Calculated properties

Compound	Space group	Case	Method	Remark	Result
Ir2PdZn6	P-31m, trigonal	-	DFT (r2SCAN)	-	Pd-site Vzz -10.0 ×10²¹ V/m²; asymmetry parameter of the electric field gradient at Pd 0.00; absolute value of eQV_zz/h at the palladium nucleus 160 MHz; highest Pd NQR frequency 47.9 MHz; Zn-site Vzz 3.49 ×10²¹ V/m²; asymmetry parameter of the electric field gradient at Zn 0.79
K2ZnTe2	Ibam, orthorhombic	conduction electrons	r²SCAN + SOC	-	peak thermoelectric power factor per relaxation time at 600 K for a thermopower magnitude of 100 μV/K or more 14 ×10¹⁰ W/(m K² s)
Ag2CuAuF6	P-1, triclinic	-	DFT (r2SCAN)	-	single-crystal elastic constant C24 -3.8 GPa; single-crystal elastic constant C25 1.0 GPa; single-crystal elastic constant C26 3.4 GPa; single-crystal elastic constant C34 1.3 GPa; single-crystal elastic constant C35 17.2 GPa; single-crystal elastic constant C36 7.3 GPa
ZnSnF6	R-3, rhombohedral	at 600 K	DFT (r2SCAN)	-	50% thermal conductivity accumulation frequency 60 cm^-1; 90% thermal conductivity accumulation frequency 156 cm^-1
C10H10AgF6N4PS	P21212	-	r²SCAN+rVV10	-	Ag 4d orbital occupancy per atom 9.9; centre of gravity of the occupied Ag 4d states with respect to the top of the valence band -1.45 eV; C 2p orbital occupancy per atom 2.6; centre of gravity of the occupied C 2p states with respect to the top of the valence band -5.56 eV; P 3p orbital occupancy per atom 0.8; centre of gravity of the occupied P 3p states with respect to the top of the valence band -8.30 eV
C24H16Cd2N18	P-1, triclinic	-	r²SCAN+rVV10	-	single-crystal elastic constant C45 1.6 GPa; single-crystal elastic constant C46 1.7 GPa; single-crystal elastic constant C56 2.0 GPa
Ba2CaBi2	Cmc2_1, orthorhombic	C_Bi defect, site 4a at 0 0.18 0.74, in the growth that favours it most	r²SCAN+rVV10 with HSE06 band edges	-	formation energy at the VBM for charge state 0 3.27 eV; formation energy at the VBM for charge state -1 4.08 eV
ScW	P4/nmm, tetragonal	-	optB88-vdW	-	cell volume per atom 19.6 A^3/atom
AgIn2O4	Fd-3m, cubic	-	DFT (r2SCAN)	-	ΔEf -1.22 eV atom⁻¹
β-USi2	P6/mmm	-	DFT (r2SCAN)	-	incompressibility 106 GPa
cubic CaO(100) on a tetragonal CaO2(001) substrate	-	-	r²SCAN+rVV10	-	work of separation W_sep 0.989 J m⁻²; shortest interfacial contact distance 2.31 angstrom; interface dipole barrier -0.953 eV
Ba2Se	P-3m1, trigonal	-	r²SCAN+rVV10	-	real part of the relative permittivity at 633 nm 2.4; ε2 at 633 nm 1.9
BaCa2Pb3S6	C2/m	-	WC	-	electron effective mass m* 0.28 m0
Mn2O(BO3)	P2_1/c, monoclinic	-	r²SCAN+U	-	incompressibility 139 GPa
YTaFe2	P4/mmm, tetragonal	-	r²SCAN + SOC	-	μ_orb of Fe (spins ∥ c) 0.055 μ_B; Fe orbital moment for magnetization along [110] 0.064 μ_B
Hf2Zr2N3	R3m, rhombohedral	-0.8% uniaxial strain along [0001]	DFT (r2SCAN)	-	cell volume per atom 13.4 A^3/atom
Ce4UN5	I4/mmm	-	DFT (r2SCAN)	-	DOS(EF) (with SOC) 0.97 per eV per atom
a-Al0.5Si0.5O0.91N0.56	-	-	r²SCAN+rVV10	a learned potential made the glass	⟨Z*⟩ of Al 2.78 e; ⟨Z*⟩ of N -2.21 e; ⟨Z*⟩ of O -1.90 e; ⟨Z*⟩ of Si 3.16 e
NH4AsO2 (100)	P2_1/c, monoclinic	terminated by H over NH2O	r²SCAN+rVV10	-	scalar surface stress ½ Tr f (positive if tensile) 0.1 N/m
scheelite-type KTcO4	I41/a	(112) surface	DFT (r2SCAN)	-	specific surface energy 0.21 J m⁻²
Cs2RbYH6	Fm-3m	-	DFT (r2SCAN)	-	cell volume per atom 23.7 A^3/atom
Sn2Sb2Te5	Cm, monoclinic	-	DFT (r2SCAN)	-	lattice parameter a 13.97 angstrom; cell length b 6.238 angstrom; cell parameter along the c axis 9.897 angstrom; ρ 6.073 g/cc; average nearest-neighbor distance ⟨dNN⟩ 2.946 angstrom; conventional-cell β 134.8 deg
Tutton salt K2Zn(SeO4)2·6H2O	-	-	r²SCAN shifted to the HSE06 gap	-	absorption threshold for vertical transitions at α = 1 μm⁻¹ 6.92 eV; computed E_onset − Eg 0.87 eV; absorption threshold for vertical transitions at α = 10 μm⁻¹ 7.39 eV; direct optical absorption coefficient α at λ = 589 nm 0.00 per μm; ideal solar cell efficiency η (thickness L = 0.5 μm, direct absorption) 0.0 %
Ni3Si	Pm-3m	+2.25% shear strain between [110] and [001]	BEEF-vdW	-	lowest q = 0 optical phonon frequency ν_opt (minus sign if imaginary) 185.4 cm^-1